sodium tetrahydrogallate (NaGaH4) (#63) / r²SCAN / volume of the conventional unit cell 312.0 Å³ / number of atoms in the cell 24 / volume per atom 13.00 Å³
TaC (Cmcm) / PET-MAD-S 1.6 (machine-learned potential) / volume of the conventional unit cell 98.23 Å³ / number of formula units Z 4
VTiF6 (#148) / r2SCAN+rVV10 / volume of the conventional unit cell (hexagonal axes) 304.6 Å³ / number of atoms in the cell 24 / volume per atom 12.69 Å³
NbW2TiSi4 (#25) / SevenNet-l3i5 (machine-learned potential) / volume of the conventional unit cell 120.1 Å³ / number of formula units Z 1 / volume per atom 15.01 Å³
HgCd2SeTe2 (#8) / PBEsol / volume of the conventional unit cell 386.2 Å³ / number of formula units Z 2
nickel trialuminide (NiAl3) (#187) / MEAM (force field) (remark: doubtful: it relaxed to a cell whose proportions differ from the given one's by over 8%) / volume of the conventional unit cell 58.93 Å³ / number of formula units Z 1
Ni4Y3As4 (#71) / PET-OMat-S (machine-learned potential) / volume of the conventional unit cell (22 atoms) 381.0 Å³
WScN3 (#161) / r²SCAN / volume of the conventional unit cell (hexagonal axes, 30 atoms) 346.8 Å³
KRhF6 (R-3) / r²SCAN / volume of the conventional unit cell (hexagonal axes) 343.8 Å³ / number of formula units Z 3 / volume per atom 14.33 Å³
InAu (#221) / r²SCAN / volume of the conventional unit cell 41.38 Å³ / number of formula units Z 1 / volume per atom 20.69 Å³
MoGa2InO6 (#15) / r2SCAN+U / volume of the conventional unit cell 485.6 Å³ / number of formula units Z 4
NbHfEuKO6 (#131) / SevenNet-0 (machine-learned potential) / volume of the conventional unit cell (Z = 2) 275.8 Å³